DFT results

Gd8Si4O19 (P1) (U: 5, valence: 3) was studied in r2SCAN+U, with Gd³⁺ and U = 5 eV, where its energy position of the topmost occupied 4f state from r²SCAN+U equals -6.6 eV and its r2SCAN+U energy of the lowest unoccupied 4f state equals 4.9 eV.